Simulation summary

At the r²SCAN level, Zr$_{2}$MnAl$_{3}$ in P6$_{3}$/mmc shows an energy above hull of 0.0 meV/atom, a cohesive energy of 4.77 eV/atom, a states at Fermi level of 0.47 per eV per atom, an unenhanced Sommerfeld coefficient of 6.60 mJ/(mol K²) and a density of 5.03 g/cm³. According to PBEsol+DMFT, Ti$_{6}$CO$_{2}$(001) in Pnnm (8.9 Å thick layer) has an electronic heat capacity coefficient γ of 26.208 mJ/(mol K²). At the r²SCAN level, TiV$_{4}$Cr in P2$_{1}$/m shows an energy above hull of 47 meV/atom, a cohesive energy of 4.44 eV/atom, a states at Fermi level of 0.78 per eV per atom, an unenhanced Sommerfeld coefficient of 11.04 mJ/(mol K²) and a density of 5.92 g/cm³. According to r²SCAN, CaLa6Rh4 in P1 has an energy above hull of 57 meV/atom, a cohesive energy of 4.89 eV/atom, a states at Fermi level of 0.66 per eV per atom, an unenhanced Sommerfeld coefficient of 17.2 mJ/(mol K²) and a density of 6.85 g/cm³. According to PBEsol+DMFT, FeCo$_{2}$Al$_{8}$(001) in Immm (15.9 Å thick layer) (remark: not the ground state) has an electronic heat capacity coefficient γ of 13.95 mJ/(mol K²). At the PBEsol+DMFT level, Pt$_{2}$Pd$_{2}$Ni$_{5}$ in C2/m shows an electronic heat capacity coefficient γ of 97.92 mJ/(mol K²). According to r²SCAN, Y2CoGe3 in Pmm2 has an energy above hull of 86 meV/atom, a cohesive energy of 4.75 eV/atom, a states at Fermi level of 0.34 per eV per atom, an unenhanced Sommerfeld coefficient of 4.86 mJ/(mol K²) and a density of 6.35 g/cm³. At the r²SCAN level, BaCu$_{3}$In$_{2}$ in Cmcm shows an energy above hull of 165 meV/atom, a cohesive energy of 3.25 eV/atom, a states at Fermi level of 0.44 per eV per atom, an unenhanced Sommerfeld coefficient of 6.24 mJ/(mol K²) and a density of 7.12 g/cm³.